LuNa2GaS4 (I-4), on the lattice of LuAg2GaS4 by DFT (PBEsol) -> lowest optical-branch frequency at the BZ center (negative for an imaginary mode) -28.48 cm^-1
Pu7SeBr12 (R-3) by r2SCAN+U -> local magnetic moment on Se -0.08 Bohr magnetons
Cr4Mn2Zn3N3 (C2/c) by r2SCAN meta-GGA -> DOS at the Fermi level 0.29 per eV per atom
Sb4AsTe4 (P-3m1) by r2SCAN, from the Fermi surface -> average plasma frequency (r2SCAN) 4.77 eV